Q: What does DFT-r2SCAN give for tetragonal Mg2 Sn1 Y1 (No. 123)?
A: The unit-cell volume (4 atoms) is 95.64 Å³.

Q: What does DFT-r2SCAN give for triclinic P3 Rh1 Si3 (No. 1)?
A: The unit-cell volume (7 atoms) is 116.5 Å³.